DFT results

When substitutional tin on the gallium site (SnGa) in monoclinic GaPoBr (space group P21/c, no. 14) is calculated with r2SCAN+rVV10 with HSE06 band edges, the transition level above valence band (+1/0) is 1.18 eV, the transition level below conduction band (+1/0) is 1.01 eV, the transition level above valence band (0/-1) is 1.48 eV and the transition level below conduction band (0/-1) is 0.72 eV. When an oxygen-site vacancy (VO) in trigonal MgZnO2 (space group P3m1, no. 156) (at (0, 0, 0.61), Wyckoff 1a) is calculated with r2SCAN with HSE06 band edges (remark: further charges may be stable), the transition level above valence band (+2/0) is 1.94 eV and the transition level below conduction band (+2/0) is 1.60 eV. We ran DD-RSH-CAM on Cu on Cd's site in Cu2CdSiSe4 (space group Pmn21) and found that its transition level above valence band (0/-1) is 0.79 eV and its transition level below conduction band (0/-1) is 1.34 eV. When Y vacancy in Ba2YAlSe5 (space group P-1) is calculated with r2SCAN+rVV10 with HSE06 band edges, the transition level above valence band (+1/-1) is 0.95 eV, the transition level below conduction band (+1/-1) is 1.59 eV, the transition level above valence band (-2/-3) is 1.58 eV and the transition level below conduction band (-2/-3) is 0.95 eV.